{"compound": "GaNiLa2O6", "space_group": "C2/m, #12", "method": "r²SCAN+U", "bulk elastic modulus [GPa]": 165}
{"compound": "TlReOCl4", "space_group": "C2/m", "method": "r²SCAN+rVV10", "calculated energy gap [eV]": 0.44}
{"compound": "ErPt2 on AlN(0001)", "method": "r²SCAN with HSE06 band edges", "remark": "this method failed its lab check; 4f levels left out", "electron injection barrier [eV]": 2.93, "hole injection barrier [eV]": 2.68}
{"compound": "AsSBr", "space_group": "P21/c, #14", "method": "r²SCAN + SOC", "valence-band spin-splitting energy [meV]": 0.00, "spin-splitting parameter α of the valence band [eV Å]": 0.00, "spin splitting of the conduction band [meV]": 0.00, "spin-splitting parameter α of the conduction band [eV Å]": 0.00}
{"compound": "Ti2CN", "space_group": "P4/mmm, #123", "method": "r2SCAN", "Drude plasma energy [eV]": 5.9, "⟨v_F²⟩^(1/2) [×10⁶ m/s]": 0.65, "density of states at the Fermi level for both spins [per eV per atom]": 0.31, "electron–phonon mass-enhancement parameter λ": 0.49, "transport e-ph coupling strength (λtr)": 0.64, "phonon energy at 50% of the integrated transport EPC strength λtr [meV]": 37}
{"compound": "AuIrBa2", "space_group": "P-3m1, #164", "method": "r2SCAN", "bulk elastic modulus [GPa]": 51}
{"compound": "AuRbCl2", "space_group": "R-3m, #166", "method": "r²SCAN+rVV10", "in-plane (ab) electron effective mass [m₀]": 1.0, "electron effective mass along c [m₀]": 0.48}
{"compound": "CdPbCs2O4", "space_group": "I-4, #82", "method": "r2SCAN", "shortest Pb–O bond length [Å]": 2.08, "shortest Cd–O bond length [Å]": 2.18, "shortest Cs–O bond length [Å]": 2.98}